Compound	Space group	Case	Functional	Surface ionization energy [eV]
akimotoite (MgSiO3)	R-3	(0001) surface, ending in Mg over 3 O, from the bulk band edges	HSE06	6.0